Calculated properties

FePd3Si2 (P21/m, No. 11) was studied in r²SCAN, where its cell volume equals 163.1 Å³ and its number of atoms in the cell equals 12.

Within GGA-PBEsol, IrRh2Co4Ni (I4/mmm, No. 139) is found to have a cell volume of 187.8 Å³ and a number of atoms in the cell of 16.

Within HISS, GeTi3C3Sn (Amm2) is found to have a cell volume (Z = 2) of 253.3 Å³ and a volume per atom of 15.83 Å³.

CdHg2Zn2Te5 (R3m, No. 160) was studied in Stillinger-Weber (force field), where its cell volume (hexagonal axes) equals 944.0 Å³ and its number of formula units Z equals 3.

Within GGA-PBEsol, TlSnNb2S4 (P-3m1, No. 164) is found to have a cell volume of 322.1 Å³ and a number of formula units Z of 2.

Within GGA-PBEsol, Hg4SeTe3 (Pm, No. 6) is found to have a cell volume of 264.6 Å³ and a number of atoms in the cell of 8.

Within HSE06, Sr4MnPdO6 (C2/m, No. 12) (remark: doubtful) is found to have a cell volume (Z = 2) of 361.4 Å³.

Within r²SCAN, LiPbSbTe3 (Cm, No. 8) is found to have a cell volume (Z = 2) of 375.7 Å³.

Within AM05, TaGe (Fm-3m, No. 225) is found to have a cell volume (Z = 4) of 141.1 Å³ and a volume per atom of 17.64 Å³.

Ta3Mo4 (R3m) was studied in EAM (force field), where its cell volume (hexagonal axes, Z = 3) equals 346.8 Å³ and its volume per atom equals 16.51 Å³.

LiTiPdIn (F-43m, No. 216) was studied in r²SCAN, where its cell volume (16 atoms) equals 254.1 Å³.

Na3AlAs2 (Ibam, No. 72) was studied in r²SCAN+rVV10, where its cell volume equals 567.6 Å³ and its number of formula units Z equals 4.